Simulation summary

With r2SCAN, we obtain for Lu4O2NH5 (P-42m) a unit-cell volume (Z = 1) of 137.3 Å³.
Calculations on 4H(b)-TaSe2 with PBE+D3(BJ) yield a unit cell volume of 250.5 Å³ and a number of formula units Z of 4.
Calculations on CSi3 (P-4m2) with PET-OMAD-S (machine-learned potential) yield a unit cell volume of 58.38 Å³ and a number of formula units Z of 1.
With SevenNet-l3i5 (machine-learned potential), we obtain for TaMnFe2Co4As4 (Pm) a unit cell volume (Z = 1) of 153.4 Å³ and a volume per atom of 12.78 Å³.
With LDA, we obtain for ErAu2 (I4/mmm) a unit-cell volume (Z = 2) of 114.4 Å³.
With PBEsol, we obtain for Mn (Im-3m) a volume of the unit cell of 20.76 Å³ and a number of atoms in the cell of 2.
With BEEF-vdW, we obtain for hcp In a unit cell volume (2 atoms) of 57.97 Å³ and a volume per atom of 28.99 Å³.
Calculations on CuGa3P2S2 (P-4m2) with HSE06 yield a unit-cell volume of 157.6 Å³ and a number of formula units Z of 1.
With PBEsol, we obtain for Ga2AlBi3 (Pmm2) a volume of the unit cell (12 atoms) of 382.4 Å³ and a volume per atom of 31.87 Å³.
With HSE06, we obtain for SrCaFe4Ge4 (Cmmm) a unit cell volume (20 atoms) of 377.2 Å³ and a volume per atom of 18.86 Å³.
Calculations on MoVIr2 (P4/mmm) with r2SCAN yield a unit-cell volume of 56.79 Å³ and a number of atoms in the cell of 4.
Calculations on AuCuIn2Sn4 (P-3m1) with PET-OMat-S (machine-learned potential) yield a cell volume V of 211.8 Å³ and a number of atoms in the cell of 8.
With PET-MAD-S 1.6 (machine-learned potential), we obtain for ordered Mg0.5Cd0.5Te (C2/m) a volume of the unit cell of 438.6 Å³ and a number of atoms in the cell of 16.
With RPBE, we obtain for fcc Ru a unit cell volume of 55.97 Å³ and a number of atoms in the cell of 4.
With BLYP, we obtain for HfSiS (P4/nmm) a cell volume of 106.2 Å³ and a number of atoms in the cell of 6.
With WC, we obtain for Ni2AuAgSn4 (P2/m) a unit-cell volume of 155.3 Å³ and a number of atoms in the cell of 8.
Calculations on Ca2LaY (P4mm) with HISS yield a unit-cell volume of 164.1 Å³ and a number of atoms in the cell of 4.
With LDA, we obtain for In4Si3O12 (I-43d) a unit cell volume (Z = 4) of 905.5 Å³ and a volume per atom of 11.91 Å³.
Calculations on Li2Mo2O7 (P-1) with r²SCAN+rVV10 yield a volume of the unit cell (Z = 1) of 138.8 Å³ and a volume per atom of 12.62 Å³.
With PBE+D3, we obtain for CaBr2 (Fm-3m) a conventional cell volume (12 atoms) of 365.2 Å³.
With r2SCAN, we obtain for Ti4RhCu (Cmmm) a volume of the conventional unit cell (12 atoms) of 183.2 Å³ and a volume per atom of 15.27 Å³.
Calculations on Nb5Pt (Cmmm) with HSE06 yield a cell volume of 206.4 Å³ and a number of atoms in the cell of 12.
Calculations on CsPO3 (Cmce) with r2SCAN yield a unit cell volume (80 atoms) of 1507 Å³.
Calculations on GeSi2 (C2/m) with r2SCAN yield a cell volume V (24 atoms) of 502.9 Å³ and a volume per atom of 20.95 Å³.
Calculations on VZnHgGa (Pmmm) with r2SCAN yield a unit cell volume of 62.54 Å³, a number of formula units Z of 1 and a volume per atom of 15.63 Å³.
Calculations on Y5Ru2 (C2/c) with r2SCAN yield a unit cell volume of 730.8 Å³ and a number of atoms in the cell of 28.
With r2SCAN, we obtain for CoNi5 (P4/mmm) a unit cell volume (6 atoms) of 63.24 Å³.
With HSE06, we obtain for Ta2Co2AlAs (I-42d) a unit cell volume (Z = 4) of 360.8 Å³.
Calculations on TaPt2Te6 (C2/m) with LDA yield a unit cell volume of 458.2 Å³ and a number of formula units Z of 2.
With HSE06, we obtain for Na12Co4NbO4(CO3)4(PO4)3 (P1) a volume of the conventional unit cell of 626.6 Å³ and a number of atoms in the cell of 52.
Calculations on B1 CsCl with PBEsol+D3 yield a unit-cell volume (8 atoms) of 325.7 Å³ and a volume per atom of 40.71 Å³.
Calculations on Pd16B3 (C2/c) with r2SCAN yield a cell volume of 1056 Å³ and a number of atoms in the cell of 76.